We ran r2SCAN+rVV10 on the silver technetium chloride Ag6TcCl12 [#148] and found that its rigid-layer exfoliation energy is 23.7 meV/Å², its bulk interlayer spacing is 3.91 Å and its closest atomic contact between neighboring layers is 3.03 Å.